{"formula": "Cr(SO4)F", "sg": "C2/c", "xc": "r2SCAN+U", "ratio of bulk to shear moduli (K/G)": 1.40, "longitudinal wave velocity [km s⁻¹]": 6.45, "shear wave velocity [km s⁻¹]": 3.90, "average sound velocity [km s⁻¹]": 4.31, "characteristic Debye temperature Θ [K]": 570, "minimum phonon thermal conductivity [W m⁻¹ K⁻¹]": 1.6}
{"formula": "Sr2CaRh", "sg": "Cmcm", "xc": "r2SCAN+rVV10", "G [GPa]": 12.6, "Young's modulus [GPa]": 31.8, "Poisson's ratio σ": 0.27, "density ρ [g/cm³]": 3.84, "bulk modulus B [GPa]": 22.0, "A^U": 0.31}